Computed values

Tl2Sn(PO4)2 (P-3) / r2SCAN / field gradient Vzz (Tl): 2.25 ×10²¹ V/m² / field gradient's asymmetry (Tl): 0.00 / field gradient Vzz (Sn): -0.64 ×10²¹ V/m² / field gradient's asymmetry (Sn): 0.00 / field gradient Vzz (P): -2.50 ×10²¹ V/m² / field gradient's asymmetry (P): 0.00
C13H10BrN3O2 (No. 2) / r2SCAN+rVV10 / electrons per atom (filled shells, N 2p): 3.3 / band centre from the valence band top (filled shells, N 2p): -4.58 eV / electrons per atom (filled shells, Br 4p): 5.0 / band centre from the valence band top (filled shells, Br 4p): -2.33 eV